Simulation summary

Within Stillinger-Weber (force field), CdSe (P42/mnm) is found to have a unit cell volume of 241.0 Å³, a number of atoms in the cell of 8 and a volume per atom of 30.13 Å³.
Within r2SCAN+D3(BJ), orthorhombic HfAl2N (Immm) is found to have a unit cell volume (Z = 2) of 111.9 Å³ and a volume per atom of 13.98 Å³.
rhombohedral MgAs2Br2 (R-3m) was studied in rev-vdW-DF2, where its unit cell volume (hexagonal axes) equals 399.4 Å³ and its number of atoms in the cell equals 15.
trigonal FeMoP2 (P-3m1) was studied in LDA, where its unit cell volume (4 atoms) equals 50.23 Å³.
tetragonal In2GeSe (I-42d) was studied in r2SCAN+rVV10, where its unit cell volume equals 466.9 Å³ and its number of atoms in the cell equals 16.
Within PBEsol, tetragonal TaZnNO2 (I4/mcm) is found to have a unit cell volume of 226.2 Å³, a number of atoms in the cell of 20 and a volume per atom of 11.31 Å³.
Ba8InN4 (R-3m) was studied in BLYP, where its unit cell volume (hexagonal axes) equals 1448 Å³ and its number of atoms in the cell equals 39.
Within r2SCAN, monoclinic TiRhYO5 (P2_1/c) is found to have a unit cell volume (Z = 8) of 702.7 Å³ and a volume per atom of 10.98 Å³.
hexagonal MgS (P6_3/mmc) was studied in r2SCAN, where its unit cell volume equals 84.48 Å³, its number of formula units Z equals 2 and its volume per atom equals 21.12 Å³.
monoclinic Sn4S5TeSe2 (Cm) was studied in PBEsol, where its unit cell volume equals 599.7 Å³ and its number of formula units Z equals 2.
Within r2SCAN, trigonal SnCd2Rb3F9 (P-3m1) is found to have a unit cell volume of 273.9 Å³, a number of formula units Z of 1 and a volume per atom of 18.26 Å³.
rhombohedral Hf5C2N3 (R-3m) was studied in r2SCAN, where its unit cell volume (hexagonal axes, Z = 3) equals 359.1 Å³ and its volume per atom equals 11.97 Å³.